Simulation summary

Formula  Symmetry  Method  Result
Li3TaO4  P2/c  DFT (r2SCAN)  electron effective mass along a direction 26° from [101] 3.1 m_0; electron effective mass along a direction 15° from [10−1] 3.2 m_0; electron effective mass along the b axis 5.8 m_0
SrLaGa4  P6/mmm  DFT (r2SCAN)  unscreened plasma frequency 2.86 eV; rms electron group velocity at E_F 5.35 ×10⁵ m/s; resistivity–mean free path product (ρλ) 33.1 ×10⁻¹⁶ Ω m²; minimum unscreened plasma frequency 1.44 eV; highest plasma frequency ω_p in any direction 3.36 eV; best-axis ρλ 24.4 ×10⁻¹⁶ Ω m²